With PBE+U, we obtain for Ag4NiF7 in F-43m (remark: another spin order may be lower) a net moment per formula unit of 1.00 μB. Calculations on orthorhombic Fe2PtNi5 in Pmmm, no. 47 with MS2 (remark: another spin order may be lower) yield a total spin moment of 10.59 μB per formula unit.